{"compound": "Ti4NbAu3", "space_group": "P4/mmm", "method": "r2SCAN", "remark": "metallic, and in good metals electrons carry most of the heat", "K/G": 3.83, "longitudinal speed of sound [km/s]": 4.27, "sound velocity v_T (shear mode) [km/s]": 1.88, "mean acoustic wave velocity [km/s]": 2.12, "Debye characteristic temperature [K]": 245, "κ_L,min [W m⁻¹ K⁻¹]": 0.67}
{"compound": "Cu2SiSe2S", "space_group": "No. 36", "method": "r2SCAN + spin-orbit coupling", "remark": "The undoped crystal's own electrons and holes change the coefficient by 10 μV/K or more up to 10¹⁸ per cm³ at 900 K, and the second set's often at heavier doping and lower temperature too. Those values hang on the gap, and on giving electrons and holes the same relaxation time. r2SCAN usually makes a gap too narrow. HSE06 gives these bands a gap of 1.87 eV", "σ_aa/τ at zero doping and T = 600 K [×10¹⁸ per Ω m s]": 0.00014, "σ_aa/τ at zero doping and T = 900 K [×10¹⁸ per Ω m s]": 0.0099, "intrinsic b-axis conductivity normalised by the relaxation time τ at 600 K [×10¹⁸ per Ω m s]": 0.00011, "intrinsic b-axis conductivity normalised by the relaxation time τ at 900 K [×10¹⁸ per Ω m s]": 0.0078, "undoped electrical conductivity over relaxation time along the c axis at 600 K [×10¹⁸ per Ω m s]": 0.00015, "undoped electrical conductivity over relaxation time along the c axis at 900 K [×10¹⁸ per Ω m s]": 0.011}
{"compound": "diamond-cubic Ge", "space_group": "Fd-3m", "method": "LAK", "P-wave velocity [km/s]": 4.99, "transverse sound speed c_T [km/s]": 3.04, "Debye characteristic temperature [K]": 345, "experiment": "longitudinal speed of sound 5400 m/s, transverse speed of sound 3.2 km/s (cubic), Debye temperature 374 K (pure)"}
{"compound": "HfCu5Au6", "space_group": "No. 71", "method": "r2SCAN", "product of resistivity and electron mean free path along the least favourable axis [×10⁻¹⁶ Ω m²]": 25.9}